First-principles data

GaCd$_2$AgSe$_2$S$_2$ (Fmm2) | HSE06 hybrid DFT (remark: doubtful: it includes the strain energy of another functional's geometry) | ΔE$_{mix}$ vs. I-42m AgCd$_2$GaS$_4$ and I-42m AgCd$_2$GaSe$_4$: 6.161 meV per atom